rhombohedral Mg6O5(OH)2 [R-3m] was studied in r2SCAN+rVV10, where its magnetic moment equals 0.00 μB per formula unit.
filled skutterudite CeFe4P12 [Im-3] was studied in DFT-r2SCAN, where its magnetic moment equals 0.00 μB per formula unit.
MnSO4 [Cmcm] was studied in r2SCAN0 (remark: in its own antiferromagnetic order), where its total magnetic moment per formula unit equals 0.00 μB.
Rb2VO3 [Cmcm] was studied in r2SCAN+U (remark: the magnetic order is undecided), where its magnetic moment equals 1.00 μB per formula unit.
triclinic K2CuCr2O8·2H2O [P-1] was studied in r2SCAN+U, where its net moment equals 0.00 μB/formula unit.
Within DFT-r2SCAN, orthorhombic RbSrBr3 [Cmcm] is found to have a total magnetic moment of 0.00 μB/formula unit.
tetragonal CrIrAu2 [P4/mmm] was studied in DFT-r2SCAN (remark: another spin order may be lower), where its magnetic moment equals 3.40 μB per formula unit.
Within PBEsol+U, trigonal plutonium sesquioxide [P-3m1] (remark: other calculations of this phase find no net moment) is found to have a total magnetic moment of 10.0 μB/formula unit.
Within DFT-PBE, Cu3Au-type TiZn3 is found to have a net magnetic moment of 0.00 μB/formula unit.
Within DFT-r2SCAN, Be2Ge2As3P [C2] is found to have a net moment per formula unit of 0.00 μB.
orthorhombic FeCoP [Pnma] was studied in DFT-PBEsol, where its magnetic moment equals 1.95 μB per formula unit.
tetragonal CsInO2 [I-42d] was studied in r2SCAN+rVV10, where its net moment equals 0.00 μB/formula unit.